PdCu₃N in Pm-3m, mobile holes (h⁺) by r²SCAN + spin-orbit coupling (remark: The undoped crystal's own electrons and holes change the coefficient by 10 μV/K or more up to 10²⁰ per cm³ at 300 K, up to 10²¹ at 600 K and up to 10²¹ at 900 K, and the second set's often at heavier doping and lower temperature too. Those values, of which some even have their sign reversed, hang on the overlap, and on giving electrons and holes the same relaxation time. r2SCAN can close a real gap. HSE06 gives these bands no gap) => highest power factor over relaxation time (300 K) 7.9 ×10¹⁰ W/(m K² s), highest power factor over relaxation time (600 K) 12 ×10¹⁰ W/(m K² s), highest power factor over relaxation time (900 K) 10 ×10¹⁰ W/(m K² s)
Ca₂MgAsP in Cmc2₁, n-type conduction by HSE06 + spin-orbit coupling => highest power factor over relaxation time (300 K) 6.4 ×10¹⁰ W/(m K² s), highest power factor over relaxation time (600 K) 19 ×10¹⁰ W/(m K² s), highest power factor over relaxation time (900 K) 35 ×10¹⁰ W/(m K² s)
chalcopyrite InGaAs₂, n-type conduction by HSE06 + spin-orbit coupling => highest power factor over relaxation time (with a coefficient of at least 100 microvolt per K, 900 K) 4.3 ×10¹⁰ W/(m K² s)
AgZnGaS₃ in Cm, n-type conduction by HSE06 + spin-orbit coupling => highest power factor over relaxation time (300 K) 1.8 ×10¹⁰ W/(m K² s), highest power factor over relaxation time (600 K) 5.0 ×10¹⁰ W/(m K² s), highest power factor over relaxation time (900 K) 9.0 ×10¹⁰ W/(m K² s)
B2 ZrZn, n-type conduction by HSE06 + spin-orbit coupling => highest power factor over relaxation time (300 K) 20 ×10¹⁰ W/(m K² s), highest power factor over relaxation time (600 K) 34 ×10¹⁰ W/(m K² s), highest power factor over relaxation time (900 K) 27 ×10¹⁰ W/(m K² s)
Ta₄Co₅As₅ in I-4, n-type conduction by r²SCAN + spin-orbit coupling (remark: The undoped crystal's own electrons and holes change the coefficient by 10 μV/K or more up to 10¹⁸ per cm³ at 900 K, and the second set's often at heavier doping and lower temperature too. Those values hang on the gap, and on giving electrons and holes the same relaxation time. r2SCAN usually makes a gap too narrow. HSE06 gives these bands a gap of 1.81 eV) => highest power factor over relaxation time (300 K) 23 ×10¹⁰ W/(m K² s), highest power factor over relaxation time (600 K) 50 ×10¹⁰ W/(m K² s), highest power factor over relaxation time (900 K) 67 ×10¹⁰ W/(m K² s)
Zn₂SnGeAs₄ in I-4, n-type conduction by HSE06 + spin-orbit coupling => highest power factor over relaxation time (300 K) 5.9 ×10¹⁰ W/(m K² s), highest power factor over relaxation time (600 K) 22 ×10¹⁰ W/(m K² s), highest power factor over relaxation time (900 K) 46 ×10¹⁰ W/(m K² s)
chalcopyrite LiAlTe₂, n-type conduction by r²SCAN + spin-orbit coupling => highest power factor over relaxation time (300 K) 10 ×10¹⁰ W/(m K² s), highest power factor over relaxation time (600 K) 37 ×10¹⁰ W/(m K² s), highest power factor over relaxation time (900 K) 66 ×10¹⁰ W/(m K² s)
Sb₂S₃ in C2/m, n-type conduction by HSE06 + spin-orbit coupling => highest power factor over relaxation time (300 K) 8.9 ×10¹⁰ W/(m K² s), highest power factor over relaxation time (600 K) 21 ×10¹⁰ W/(m K² s), highest power factor over relaxation time (900 K) 28 ×10¹⁰ W/(m K² s)
Sr₅Ta₄O₁₅ in P-3m1, mobile holes (h⁺) by r²SCAN + spin-orbit coupling => highest power factor over relaxation time (300 K) 4.1 ×10¹⁰ W/(m K² s), highest power factor over relaxation time (600 K) 13 ×10¹⁰ W/(m K² s), highest power factor over relaxation time (900 K) 21 ×10¹⁰ W/(m K² s)
LiTcO₄·3H₂O in P6₃mc, n-type conduction by r²SCAN + spin-orbit coupling (remark: The electrons are so heavy that they may hop rather than move in bands, which the calculation assumes) => highest power factor over relaxation time (300 K) 9.8 ×10¹⁰ W/(m K² s), highest power factor over relaxation time (600 K) 8.4 ×10¹⁰ W/(m K² s), highest power factor over relaxation time (900 K) 6.7 ×10¹⁰ W/(m K² s)
C₄H₇N₈NaO₃ in P-1, mobile holes (h⁺) by HSE06 + spin-orbit coupling (remark: The holes are so heavy that they may hop rather than move in bands, which the calculation assumes) => highest power factor over relaxation time (300 K) 4.6 ×10¹⁰ W/(m K² s), highest power factor over relaxation time (600 K) 4.7 ×10¹⁰ W/(m K² s), highest power factor over relaxation time (900 K) 4.5 ×10¹⁰ W/(m K² s)